Computed values

Formula, Symmetry, Method, Unit-cell volume [Å³], Number of formula units Z, Volume per atom [Å³]
RuAl7, Fmmm, DFT-LDA, 470.3, 4, 14.70